r²SCAN gives LaY2Mg9 (R-3m) an elastic stiffness C11 of 73.8 GPa, an elastic stiffness C12 of 26.7 GPa, an elastic stiffness C13 of 24.0 GPa, an elastic stiffness C33 of 81.7 GPa, an elastic stiffness C44 of 27.2 GPa and an elastic stiffness C14 of 2.9 GPa.

r²SCAN gives monoclinic As2Te2O9 (Cc) a Frohlich constant for electrons of 2.85, an electron polaron binding energy of 182 meV, a polaron-renormalized electron effective mass of 1.7 m₀, a hole Fröhlich coupling constant of 4.84, a polaron binding energy Ep (holes) of 322 meV and a m_pol (holes) of 10 m₀.

r2SCAN+U gives monoclinic Cs7Fe2O8 (P21/c) a valence band edge splitting ΔEv between spin channels of 0.69 eV and an opposite-spin conduction band edge above the CBM of 1.30 eV.

r²SCAN gives Ba3Sc2WO9 (P-3m1) (at 600 K) a cubic anharmonic force as a percentage of the harmonic force at classical thermal displacements of 20, a percentage share of four-phonon interactions in the scattering of heat-conducting phonons of 15 and a coherences' conductivity κC as a percentage of total lattice thermal conductivity of 25.

HSE06 gives Cu2TiSe2Te (Imm2) (+3% biaxial strain in the (001) plane, other dimensions held) a mean nearest-neighbour distance of 2.466 angstrom, a shortest Cu nearest-neighbour distance of 2.494 angstrom and a distance from Cu to its farthest first-shell neighbor of 2.709 angstrom.

r²SCAN predicts that orthorhombic Rh3AgCu2Al2 (Pmmm) (ε = +1.6% along [010], all other strain components zero) has a calculated bandgap of 0.00 eV.

r2SCAN+D3(BJ)-ATM predicts that Sn incorporated on the As sublattice (Sn_{As}) in rhombohedral RbK2Cu3As2 (R-3m) (substitution level 1/8) has a total spin magnetic moment of the cell of 1 μ_B and a largest local spin magnetic moment μ_spin of 0.157 μ_B.

HSE06 gives triclinic C12H14Cl2N2OS (P-1) a calculated Eg^dir of 3.85 eV and a calculated band gap with SOC of 3.85 eV.

HSE06 predicts that trigonal Y3N2 (P-3m1) has a formation energy per atom of -1.46 eV atom⁻¹.

PBEsol gives tetragonal ZnSnBi2 (P4/mmm) (remark: doubtful: it relaxed to a cell whose proportions differ from the given one's by over 8%) a N(E) within ~0.2 eV of EF of 0.556 states/eV per atom and a mean Fermi speed of 9.024 10⁵ m/s.

HSE06 predicts that rhombohedral Li2TlCrBr6 (R3) has a highest Cr on-site moment magnitude within atom-centered spheres of 2.94 μ_B.

r²SCAN predicts that the (010) surface of LiLa2IrO6 (P21/c) (ending in O over O) has a surface energy σ of 1.16 J m-2.

r²SCAN predicts that tetragonal Cu2MgSiSe4 (I-42m) has a static dielectric constant κ of 9.2.

DD-RSH-CAM gives interstitial As in As2Se3 (Pnma) (remark: The perfect crystal gains by a distortion that a defect or a carrier set off in another calculation, so it is probably unstable at 0 K, and these numbers are for the undistorted form) a trap level Et − Ev (3+/1+) of 0.98 eV and a trap depth Ec − Et (3+/1+) of 0.23 eV.

r²SCAN gives hexagonal Ti4ZnSnN2 (P-6m2) a distance between the nearest titanium and nitrogen atoms of 2.07 angstrom, a distance between the nearest titanium and zinc atoms of 2.80 angstrom and a distance between the nearest titanium and tin atoms of 2.92 angstrom.

r2SCAN+rVV10 gives trigonal Rb3Ag2CaCl9 (P-3m1) an average Bader volume of Rb of 29.2 Å³, an average Bader volume of Ag of 15.5 Å³, an average Bader volume of Ca of 12.3 Å³ and an average Bader volume of Cl of 30.9 Å³.